DFT results

r²SCAN gives orthorhombic LuW5B4 (space group Pmmm, #47) a crystal density of 15.68 g/cm³, a formation energy with respect to competing phases of 17 meV/atom, an atomisation energy per atom of 7.27 eV atom⁻¹ and a DOS at the Fermi level of 0.26 per eV per atom.

In experiments on TaCo3 (α, Cu3Au type, Pm-3m), the density is 12.25 g/cm³ (X-ray density, metastable phase, X-ray diffraction). GGA-PBE gives TaCo3 (space group R-3m) a crystal density of 12.38 g/cm³, a formation energy with respect to competing phases of -71 meV/atom, an atomisation energy per atom of 6.04 eV atom⁻¹ and a DOS at the Fermi level of 0.87 per eV per atom.

r²SCAN gives RaOs2O6 (space group P63/mcm) a crystal density of 8.21 g/cm³, a formation energy with respect to competing phases of 21 meV/atom and an atomisation energy per atom of 5.50 eV atom⁻¹.

r²SCAN predicts that ThCo2Ge2 (space group I4/mmm) (no spin) has a crystal density of 10.00 g/cm³, an atomisation energy per atom of 5.13 eV atom⁻¹ and a DOS at the Fermi level of 1.015 per eV per atom.